Computed values

formula  symmetry  method  remark  density [g/cm³]  mean distance to the nearest neighbour [Å]  lattice constant a [Å]  lattice constant c [Å]  mean distance from the Mn site to its first shell of neighbours [Å]
Mn7Ir  I4/mmm  r²SCAN  doubtful  8.362  2.682  3.962  14.59  2.830